Simulation summary

CrPt2V (space group P4/mmm), 2:2 superlattice
functional: PBEsol+DMFT
calculated band gap E_g: 0.00 eV

Rb2UOs3O12 (space group C2)
functional: HSE06
calculated band gap E_g: 0.14 eV

CaCdN4Si2 (space group I-4), fixed CaZnSi2N4 cell
functional: B3PW91
calculated band gap E_g: 4.31 eV

HgSnSe (space group Cmme), at 1.5 GPa
functional: r2SCAN
calculated band gap E_g: 0.00 eV

TeZr3 (space group Pm-3n)
functional: r2SCAN
calculated band gap E_g: 0.00 eV

CuMnNiSe3 (space group P2_1/m)
functional: HSE06
calculated band gap E_g: 0.00 eV

Li3CuMg8In4S16 (space group Cm)
functional: HSE06
calculated band gap E_g: 2.97 eV

CdPd (space group Pm-3m)
functional: WC
calculated band gap E_g: 0.00 eV

InSTi2 (space group R3m)
functional: HSEsol
calculated band gap E_g: 0.00 eV

Sr2IrP (space group Amm2)
functional: HSE06
calculated band gap E_g: 0.00 eV

SbSe4Te (space group C2/c)
functional: r2SCAN+D3(BJ)
calculated band gap E_g: 0.00 eV

Cs3VO3Se (space group P21/m)
functional: HSE06
calculated band gap E_g: 3.99 eV

RbBrCl2 (space group R-3m), +1% biaxial strain in the (0001) plane
functional: RS-DDH
calculated band gap E_g: 5.05 eV

Li3PaSe6U2 (space group C2/m)
functional: HSE06
calculated band gap E_g: 0.00 eV

AlCuIn4Se8 (space group P-42m)
functional: HSE06
calculated band gap E_g: 1.33 eV

F6MoNa3 (space group P2_1/c)
functional: HSE06
calculated band gap E_g: 4.45 eV